gamma-MoTe2 by r2SCAN+rVV10 => solar absorptance of an opaque sample 59 %, visible transmittance T_vis at a film thickness of 10 nm 30 %, hyperbolic bandwidth 0.00 eV, absorptive part ε_2 of the interband dielectric function averaged from 800 to 2500 nm 11
Ag6Te2Se (space group C2/m) by r²SCAN => solar absorptance of an opaque sample 64 %, visible transmittance T_vis at a film thickness of 10 nm 44 %, hyperbolic bandwidth 0.00 eV, absorptive part ε_2 of the interband dielectric function averaged from 800 to 2500 nm 7.0
Ta2MoTe6 (space group C2/m, #12) by r2SCAN+rVV10 => solar absorptance of an opaque sample 61 %, visible transmittance T_vis at a film thickness of 10 nm 33 %, hyperbolic bandwidth 0.00 eV, absorptive part ε_2 of the interband dielectric function averaged from 800 to 2500 nm 12